DFT results

At the r²SCAN level, AsGeLa₂Pd₂ (P6̄m2) shows an interband ε2 (3 eV) of 10 and an interband ε2 (5 eV) of 8.0.
According to HSE, Sn on In's site in MgIn2S4 (Fd-3m) has a transition level above valence band (+1/0) of 2.17 eV, a transition level below conduction band (+1/0) of 0.58 eV, a transition level above valence band (0/-1) of 2.21 eV and a transition level below conduction band (0/-1) of 0.54 eV.